Simulation summary

| crystal | space group | case | functional | energy separation of unfilled surface states below the conduction-band bottom [eV] | scalar surface stress ½ Tr f (positive if tensile) [N/m] |
|---|---|---|---|---|---|
| (01-1)-oriented Cu₂Na₂O₁₁Si₄ surface | P-1, No. 2 | terminated by Cu over NaO | DFT-r2SCAN | 0.61 | -0.9 |